First-principles data

We ran HSE06 with spin–orbit coupling on ordered In₀.₇₅Al₀.₂₅Sb in P4̄3m and found that its σ/τ (undoped, 600 K) is 0.0083 ×10¹⁸ per Ω m s and its σ/τ (undoped, 900 K) is 0.098 ×10¹⁸ per Ω m s. When Ca₂W₃O₈ in Cm is calculated with r²SCAN+U with spin–orbit coupling, the σ/τ (undoped, 900 K) is 0.00031 ×10¹⁸ per Ω m s. We ran HSE06 with spin–orbit coupling on WMo2Te6 in P3m1 and found that its ratio of a-axis electrical conductivity to relaxation time at 600 K without doping is 0.0022 ×10¹⁸ per Ω m s and its ratio of a-axis electrical conductivity to relaxation time at 900 K without doping is 0.059 ×10¹⁸ per Ω m s. We ran r²SCAN with spin–orbit coupling on dicesium trisulfide (Cs₂S₃) in Cmc2₁ (remark: The undoped crystal's own electrons and holes change the coefficient by 10 μV/K or more up to 10¹⁸ per cm³ at 900 K, and the second set's often at heavier doping and lower temperature too. Those values hang on the gap, and on giving electrons and holes the same relaxation time. r2SCAN usually makes a gap too narrow. HSE06 gives these bands a gap of 2.41 eV; The holes are so heavy that they may hop rather than move in bands, which the calculation assumes) and found that its ratio of a-axis electrical conductivity to relaxation time at 900 K without doping is 0.00096 ×10¹⁸ per Ω m s, its σ_b/τ (undoped, 900 K) is 9.9e-05 ×10¹⁸ per Ω m s and its ratio of c-axis electrical conductivity to relaxation time at 900 K without doping is 0.00052 ×10¹⁸ per Ω m s. When RbPt2Se3 in R-3m is calculated with r²SCAN with spin–orbit coupling (remark: The undoped crystal's own electrons and holes change the coefficient by 10 μV/K or more up to 10¹⁹ per cm³ at 900 K, and the second set's often at heavier doping and lower temperature too. Those values, of which some even have their sign reversed, hang on the gap, and on giving electrons and holes the same relaxation time. r2SCAN usually makes a gap too narrow. HSE06 gives these bands a gap of 1.53 eV), the σ/τ (undoped, 600 K) is 0.00090 ×10¹⁸ per Ω m s and the σ/τ (undoped, 900 K) is 0.039 ×10¹⁸ per Ω m s. We ran r²SCAN with spin–orbit coupling on ottemannite tin sesquisulfide in Pnma (remark: The undoped crystal's own electrons and holes change the coefficient by 10 μV/K or more up to 10¹⁹ per cm³ at 900 K, and the second set's often at heavier doping and lower temperature too. Those values hang on the gap, and on giving electrons and holes the same relaxation time. r2SCAN usually makes a gap too narrow. HSE06 gives these bands a gap of 1.23 eV) and found that its ratio of a-axis electrical conductivity to relaxation time at 600 K without doping is 0.0035 ×10¹⁸ per Ω m s, its ratio of a-axis electrical conductivity to relaxation time at 900 K without doping is 0.086 ×10¹⁸ per Ω m s, its σ_b/τ (undoped, 600 K) is 0.0049 ×10¹⁸ per Ω m s, its σ_b/τ (undoped, 900 K) is 0.13 ×10¹⁸ per Ω m s, its ratio of c-axis electrical conductivity to relaxation time at 600 K without doping is 0.0036 ×10¹⁸ per Ω m s and its ratio of c-axis electrical conductivity to relaxation time at 900 K without doping is 0.080 ×10¹⁸ per Ω m s. When CsAu(NH₃) in C2/c is calculated with HSE06 with spin–orbit coupling, the largest principal value of the undoped σ/τ tensor at 600 K is 0.00040 ×10¹⁸ per Ω m s, the largest principal value of the undoped σ/τ tensor at 900 K is 0.022 ×10¹⁸ per Ω m s, the second-largest eigenvalue of the σ/τ tensor at zero doping and 600 K is 0.00033 ×10¹⁸ per Ω m s, the second-largest eigenvalue of the σ/τ tensor at zero doping and 900 K is 0.018 ×10¹⁸ per Ω m s, the undoped σ/τ along the least conducting axis at 600 K is 9.1e-05 ×10¹⁸ per Ω m s and the undoped σ/τ along the least conducting axis at 900 K is 0.0040 ×10¹⁸ per Ω m s. When CuBS₂ in P2₁ is calculated with r²SCAN with spin–orbit coupling (remark: The undoped crystal's own electrons and holes change the coefficient by 10 μV/K or more up to 10¹⁸ per cm³ at 900 K, and the second set's often at heavier doping and lower temperature too. Those values hang on the gap, and on giving electrons and holes the same relaxation time. r2SCAN usually makes a gap too narrow. HSE06 gives these bands a gap of 1.96 eV), the largest principal value of the undoped σ/τ tensor at 600 K is 0.00027 ×10¹⁸ per Ω m s, the largest principal value of the undoped σ/τ tensor at 900 K is 0.023 ×10¹⁸ per Ω m s, the second-largest eigenvalue of the σ/τ tensor at zero doping and 600 K is 0.00016 ×10¹⁸ per Ω m s, the second-largest eigenvalue of the σ/τ tensor at zero doping and 900 K is 0.012 ×10¹⁸ per Ω m s, the undoped σ/τ along the least conducting axis at 600 K is 8.2e-05 ×10¹⁸ per Ω m s and the undoped σ/τ along the least conducting axis at 900 K is 0.0061 ×10¹⁸ per Ω m s. We ran r²SCAN with spin–orbit coupling on Cd₂ZnO₃ in Imm2 (remark: The undoped crystal's own electrons and holes change the coefficient by 10 μV/K or more up to 10¹⁸ per cm³ at 300 K, up to 10²⁰ at 600 K and up to 10²⁰ at 900 K, and the second set's often at heavier doping and lower temperature too. Those values, of which some even have their sign reversed, hang on the gap, and on giving electrons and holes the same relaxation time. r2SCAN usually makes a gap too narrow. HSE06 gives these bands a gap of 1.25 eV) and found that its ratio of a-axis electrical conductivity to relaxation time at 300 K without doping is 0.033 ×10¹⁸ per Ω m s, its ratio of a-axis electrical conductivity to relaxation time at 600 K without doping is 0.62 ×10¹⁸ per Ω m s, its ratio of a-axis electrical conductivity to relaxation time at 900 K without doping is 1.9 ×10¹⁸ per Ω m s, its σ_b/τ (undoped, 300 K) is 0.038 ×10¹⁸ per Ω m s, its σ_b/τ (undoped, 600 K) is 0.69 ×10¹⁸ per Ω m s and its σ_b/τ (undoped, 900 K) is 2.1 ×10¹⁸ per Ω m s. When ordered Mg₀.₅Hg₀.₅SnP₂ in I4̄ is calculated with HSE06 with spin–orbit coupling, the ratio of a-axis electrical conductivity to relaxation time at 900 K without doping is 0.0015 ×10¹⁸ per Ω m s and the ratio of c-axis electrical conductivity to relaxation time at 900 K without doping is 0.0013 ×10¹⁸ per Ω m s. We ran HSE06 with spin–orbit coupling on SrCuP in P6₃/mmc and found that its σ/τ (undoped, 300 K) is 0.0033 ×10¹⁸ per Ω m s, its σ/τ (undoped, 600 K) is 0.28 ×10¹⁸ per Ω m s and its σ/τ (undoped, 900 K) is 1.5 ×10¹⁸ per Ω m s. When luzonite Cu₃AsS₄ is calculated with r²SCAN with spin–orbit coupling (remark: The undoped crystal's own electrons and holes change the coefficient by 10 μV/K or more up to 10²⁰ per cm³ at 300 K, up to 10²⁰ at 600 K and up to 10²¹ at 900 K, and the second set's often at heavier doping and lower temperature too. Those values hang on the overlap, and on giving electrons and holes the same relaxation time. r2SCAN can close a real gap. HSE06 gives these bands a gap of 0.72 eV), the σ/τ (undoped, 300 K) is 2.1 ×10¹⁸ per Ω m s, the σ/τ (undoped, 600 K) is 6.5 ×10¹⁸ per Ω m s and the σ/τ (undoped, 900 K) is 12 ×10¹⁸ per Ω m s. When TiGeTe₆ in C2/m is calculated with HSE06 with spin–orbit coupling, the largest principal value of the undoped σ/τ tensor at 300 K is 0.00046 ×10¹⁸ per Ω m s, the largest principal value of the undoped σ/τ tensor at 600 K is 0.15 ×10¹⁸ per Ω m s, the largest principal value of the undoped σ/τ tensor at 900 K is 1.2 ×10¹⁸ per Ω m s, the second-largest eigenvalue of the σ/τ tensor at zero doping and 300 K is 0.00035 ×10¹⁸ per Ω m s, the second-largest eigenvalue of the σ/τ tensor at zero doping and 600 K is 0.13 ×10¹⁸ per Ω m s and the second-largest eigenvalue of the σ/τ tensor at zero doping and 900 K is 1.1 ×10¹⁸ per Ω m s. When ordered SnSe₀.₅S₁.₅ in Cm is calculated with r²SCAN with spin–orbit coupling (remark: The undoped crystal's own electrons and holes change the coefficient by 10 μV/K or more up to 10¹⁸ per cm³ at 900 K, and the second set's often at heavier doping and lower temperature too. Those values hang on the gap, and on giving electrons and holes the same relaxation time. r2SCAN usually makes a gap too narrow. HSE06 gives these bands a gap of 1.79 eV), the largest principal value of the undoped σ/τ tensor at 900 K is 0.0074 ×10¹⁸ per Ω m s, the second-largest eigenvalue of the σ/τ tensor at zero doping and 900 K is 0.0053 ×10¹⁸ per Ω m s and the undoped σ/τ along the least conducting axis at 900 K is 0.0019 ×10¹⁸ per Ω m s. When ordered Ga₀.₅Al₀.₅Sb in P4̄m2 is calculated with HSE06 with spin–orbit coupling, the σ/τ (undoped, 600 K) is 0.0010 ×10¹⁸ per Ω m s and the σ/τ (undoped, 900 K) is 0.030 ×10¹⁸ per Ω m s. When SrNiC₂ in Amm2 is calculated with r²SCAN with spin–orbit coupling (remark: The undoped crystal's own electrons and holes change the coefficient by 10 μV/K or more up to 10¹⁹ per cm³ at 300 K, up to 10²⁰ at 600 K and up to 10²¹ at 900 K, and the second set's often at heavier doping and lower temperature too. Those values, of which some even have their sign reversed, hang on the gap, and on giving electrons and holes the same relaxation time. r2SCAN usually makes a gap too narrow. HSE06 gives these bands a gap of 0.51 eV), the ratio of a-axis electrical conductivity to relaxation time at 300 K without doping is 0.24 ×10¹⁸ per Ω m s, the ratio of a-axis electrical conductivity to relaxation time at 600 K without doping is 2.3 ×10¹⁸ per Ω m s, the ratio of a-axis electrical conductivity to relaxation time at 900 K without doping is 6.7 ×10¹⁸ per Ω m s, the σ_b/τ (undoped, 300 K) is 0.18 ×10¹⁸ per Ω m s, the σ_b/τ (undoped, 600 K) is 1.8 ×10¹⁸ per Ω m s and the σ_b/τ (undoped, 900 K) is 5.4 ×10¹⁸ per Ω m s. We ran HSE06 with spin–orbit coupling on niobium diphosphide (NbP₂) in C2/m and found that its σ/τ (undoped, 300 K) is 17 ×10¹⁸ per Ω m s, its σ/τ (undoped, 600 K) is 21 ×10¹⁸ per Ω m s and its σ/τ (undoped, 900 K) is 27 ×10¹⁸ per Ω m s. When Ca₃BiAs in Pmmn is calculated with r²SCAN with spin–orbit coupling (remark: The undoped crystal's own electrons and holes change the coefficient by 10 μV/K or more up to 10¹⁹ per cm³ at 900 K, and the second set's often at heavier doping and lower temperature too. Those values, of which some even have their sign reversed, hang on the gap, and on giving electrons and holes the same relaxation time. r2SCAN usually makes a gap too narrow. HSE06 gives these bands a gap of 0.90 eV), the σ/τ (undoped, 600 K) is 0.0043 ×10¹⁸ per Ω m s and the σ/τ (undoped, 900 K) is 0.092 ×10¹⁸ per Ω m s. When Sc₂Se₂S in C2/m is calculated with r²SCAN with spin–orbit coupling (remark: The undoped crystal's own electrons and holes change the coefficient by 10 μV/K or more up to 10¹⁸ per cm³ at 900 K, and the second set's often at heavier doping and lower temperature too. Those values hang on the gap, and on giving electrons and holes the same relaxation time. r2SCAN usually makes a gap too narrow. HSE06 gives these bands a gap of 1.41 eV), the σ/τ (undoped, 600 K) is 0.00097 ×10¹⁸ per Ω m s and the σ/τ (undoped, 900 K) is 0.034 ×10¹⁸ per Ω m s. When In₂Te₂S in C2/m is calculated with HSE06 with spin–orbit coupling, the σ/τ (undoped, 900 K) is 9.7e-05 ×10¹⁸ per Ω m s. We ran r²SCAN with spin–orbit coupling on Mg₂ZnCrN₄ in I4̄2m (remark: The undoped crystal's own electrons and holes change the coefficient by 10 μV/K or more up to 10¹⁹ per cm³ at 900 K, and the second set's often at heavier doping and lower temperature too. Those values hang on the gap, and on giving electrons and holes the same relaxation time. r2SCAN usually makes a gap too narrow. HSE06 gives these bands a gap of 1.91 eV) and found that its ratio of a-axis electrical conductivity to relaxation time at 600 K without doping is 0.00066 ×10¹⁸ per Ω m s, its ratio of a-axis electrical conductivity to relaxation time at 900 K without doping is 0.036 ×10¹⁸ per Ω m s, its ratio of c-axis electrical conductivity to relaxation time at 600 K without doping is 8.4e-05 ×10¹⁸ per Ω m s and its ratio of c-axis electrical conductivity to relaxation time at 900 K without doping is 0.0036 ×10¹⁸ per Ω m s. When Ba2CaIn2O6 in I4/mmm is calculated with r²SCAN with spin–orbit coupling, the ratio of a-axis electrical conductivity to relaxation time at 900 K without doping is 0.00071 ×10¹⁸ per Ω m s and the ratio of c-axis electrical conductivity to relaxation time at 900 K without doping is 0.00013 ×10¹⁸ per Ω m s. We ran HSE06 with spin–orbit coupling on ordered SnTe₀.₂S₀.₈ in C2/m and found that its undoped σ/τ along the least conducting axis at 600 K is 3.5 ×10¹⁸ per Ω m s and its undoped σ/τ along the least conducting axis at 900 K is 6.8 ×10¹⁸ per Ω m s. When Rb₂TeSe₂ in Cmc2₁ is calculated with r²SCAN with spin–orbit coupling (remark: The undoped crystal's own electrons and holes change the coefficient by 10 μV/K or more up to 10¹⁹ per cm³ at 900 K, and the second set's often at heavier doping and lower temperature too. Those values hang on the gap, and on giving electrons and holes the same relaxation time. r2SCAN usually makes a gap too narrow. HSE06 gives these bands a gap of 1.41 eV), the σ/τ (undoped, 600 K) is 0.00080 ×10¹⁸ per Ω m s and the σ/τ (undoped, 900 K) is 0.033 ×10¹⁸ per Ω m s. We ran r²SCAN with spin–orbit coupling on chalcopyrite copper indium telluride (remark: The undoped crystal's own electrons and holes change the coefficient by 10 μV/K or more up to 10¹⁸ per cm³ at 600 K and up to 10¹⁹ at 900 K, and the second set's often at heavier doping and lower temperature too. Those values, of which some even have their sign reversed, hang on the gap, and on giving electrons and holes the same relaxation time. r2SCAN usually makes a gap too narrow. HSE06 gives these bands a gap of 0.80 eV) and found that its σ/τ (undoped, 300 K) is 0.0029 ×10¹⁸ per Ω m s, its σ/τ (undoped, 600 K) is 0.13 ×10¹⁸ per Ω m s and its σ/τ (undoped, 900 K) is 0.57 ×10¹⁸ per Ω m s. We ran r²SCAN with spin–orbit coupling on CaSn₂O₄ in Imma and found that its σ/τ (undoped, 900 K) is 8.7e-05 ×10¹⁸ per Ω m s. When hexagonal indium zinc sulfide in P3̄m1 is calculated with HSE06 with spin–orbit coupling, the σ/τ (undoped, 600 K) is 0.00052 ×10¹⁸ per Ω m s and the σ/τ (undoped, 900 K) is 0.019 ×10¹⁸ per Ω m s. We ran HSE06 with spin–orbit coupling on hexagonal sodium phosphide in P6₃/mmc and found that its σ/τ (undoped, 600 K) is 0.00022 ×10¹⁸ per Ω m s and its σ/τ (undoped, 900 K) is 0.014 ×10¹⁸ per Ω m s. When PrRhGe₃ in I4mm is calculated with HSE, the σ/τ (undoped, 300 K) is 390 ×10¹⁸ per Ω m s, the σ/τ (undoped, 600 K) is 390 ×10¹⁸ per Ω m s and the σ/τ (undoped, 900 K) is 390 ×10¹⁸ per Ω m s. We ran r²SCAN with spin–orbit coupling on CuTaF₆ in R3̄ (remark: The undoped crystal's own electrons and holes change the coefficient by 10 μV/K or more up to 10¹⁹ per cm³ at 900 K, and the second set's often at heavier doping and lower temperature too. Those values hang on the gap, and on giving electrons and holes the same relaxation time. r2SCAN usually makes a gap too narrow. HSE06 gives these bands a gap of 2.69 eV; The holes are so heavy that they may hop rather than move in bands, which the calculation assumes) and found that its ratio of a-axis electrical conductivity to relaxation time at 600 K without doping is 0.00018 ×10¹⁸ per Ω m s, its ratio of a-axis electrical conductivity to relaxation time at 900 K without doping is 0.011 ×10¹⁸ per Ω m s, its ratio of c-axis electrical conductivity to relaxation time at 600 K without doping is 0.00015 ×10¹⁸ per Ω m s and its ratio of c-axis electrical conductivity to relaxation time at 900 K without doping is 0.0093 ×10¹⁸ per Ω m s. We ran r²SCAN with spin–orbit coupling on Cu2InAlSe4 in I-4 (remark: The undoped crystal's own electrons and holes change the coefficient by 10 μV/K or more up to 10¹⁸ per cm³ at 600 K and up to 10¹⁹ at 900 K, and the second set's often at heavier doping and lower temperature too. Those values, of which some even have their sign reversed, hang on the gap, and on giving electrons and holes the same relaxation time. r2SCAN usually makes a gap too narrow. HSE06 gives these bands a gap of 1.42 eV) and found that its ratio of a-axis electrical conductivity to relaxation time at 600 K without doping is 0.010 ×10¹⁸ per Ω m s, its ratio of a-axis electrical conductivity to relaxation time at 900 K without doping is 0.16 ×10¹⁸ per Ω m s, its ratio of c-axis electrical conductivity to relaxation time at 600 K without doping is 0.0091 ×10¹⁸ per Ω m s and its ratio of c-axis electrical conductivity to relaxation time at 900 K without doping is 0.14 ×10¹⁸ per Ω m s. When ordered CdTe₀.₇₅S₀.₂₅ in Pmm2 is calculated with r²SCAN with spin–orbit coupling (remark: The undoped crystal's own electrons and holes change the coefficient by 10 μV/K or more up to 10¹⁸ per cm³ at 900 K, and the second set's often at heavier doping and lower temperature too. Those values hang on the gap, and on giving electrons and holes the same relaxation time. r2SCAN usually makes a gap too narrow. HSE06 gives these bands a gap of 1.15 eV), the σ/τ (undoped, 600 K) is 0.0012 ×10¹⁸ per Ω m s and the σ/τ (undoped, 900 K) is 0.031 ×10¹⁸ per Ω m s.